Calculated properties

Q: What does r²SCAN give for tetragonal Ba4 Cr5 Ge2 Hf1 O8 Sc2 V1 (P4/mmm) (remark: the magnetic order is undecided)?
A: The site magnetic moment (max.) is 2.75 μ_B, the magnetic polarization J is 0.20 T and the magnitude of the spin polarization at the Fermi level is 52 %.

Q: What does r²SCAN give for rhombohedral Cr1 Fe11 Si4 (R-3m)?
A: The site magnetic moment (max.) is 2.70 μ_B, the magnetic polarization J is 0.00 T and the magnitude of the spin polarization at the Fermi level is 0.00 %.